Compound & Space group & Theory & Remark & Result \\
\hline
AgZn2GaSe4 & I-42m & hybrid DFT (HSE06) & - & Young's modulus E 64.1 GPa; rigidity modulus 24 GPa; incompressibility 59 GPa \\
glassy Si$_{0.4}$N$_{0.3}$H$_{0.3}$ (density 1.985 g/cm³) & - & r2SCAN+rVV10 & a learned potential made the glass & elastic modulus 73.792 GPa; mean nearest-neighbour bond distance 1.867 angstrom; formation energy relative to the pure elements -0.507 eV atom⁻¹; pressure (−Tr(σ)/3) -1.292 GPa \\